Crystal & System & Theory & Remark & Binding energy of one added H atom [eV] \\
\hline
B1 yttrium(III) nitride & H interstitial defect & DFT (r2SCAN) & may include the filling of a band & -0.67 \\